Within r2SCAN+rVV10, amorphous (GeO2)0.55(SiO2)0.45 (remark: a learned potential made the glass; the cells have voids) is found to have a cv (harmonic, 100 K) of 0.236 J/(g K), a cv (harmonic, 150 K) of 0.348 J/(g K), a cv (harmonic, 200 K) of 0.439 J/(g K), a cv (harmonic, 250 K) of 0.514 J/(g K), a cv (harmonic, 300 K) of 0.575 J/(g K) and a cv (harmonic, 400 K) of 0.665 J/(g K).

Within r2SCAN with HSE06 band edges, Cl at the O position in tetragonal SrMoO4 is found to have a zero-phonon line for hole capture in charge state 0 of 3.43 eV, a relaxation energy for hole capture in charge state 0 of 0.84 eV, a mean energy of the phonons coupled to hole capture by a centre of charge 0 of 82 meV, a HR factor S, lower limit (h⁺ capture, charge state 0) of 10.3, a classical hole capture barrier (q = 0) of 1.99 eV and a photoluminescence peak energy for radiative recombination of a valence-band hole with the defect in charge state 0 of 2.59 eV.

Within r2SCAN+U+rVV10, the rubidium vanadium chloride Rb2V3Cl8 (space group C2/m, #12) is found to have a mean atomic volume of 27.2 Å³/atom.

intermetallic Dy2PdGa3 (space group Cm, #8) was studied in linear response in r2SCAN, where its λ equals 0.43.

the scandium rhodium boride ScRh3B2 (space group P6/mmm, #191) was studied in r2SCAN, where its EFG tensor eigenvalue Vzz for Sc equals 0.44 ×10²¹ V/m², its Sc-site field-gradient asymmetry parameter equals 0.03, its abs(CQ) for Sc equals 2.36 MHz, its maximum scandium nuclear quadrupole resonance (NQR) frequency equals 0.506 MHz, its EFG tensor eigenvalue Vzz for Rh equals 3.65 ×10²¹ V/m² and its Rh-site field-gradient asymmetry parameter equals 0.20.

the scandium zirconium nitride ScZrN (space group P-6m2, #187) was studied in r2SCAN, from the optical spectrum, where its intraband plasma frequency equals 2.16 eV.

Within r2SCAN, LaRu2B6 (space group Immm) is found to have an interband imaginary permittivity ε″ at 3 eV of 12 and an interband imaginary permittivity ε″ at 5 eV of 9.9.

the strontium platinum silicide SrPtSi2 (space group R-3m, #166) was studied in r2SCAN, where its avg. Bader charge (Sr) equals 1.37 e, its avg. Bader charge (Pt) equals -1.85 e and its avg. Bader charge (Si) equals 0.24 e.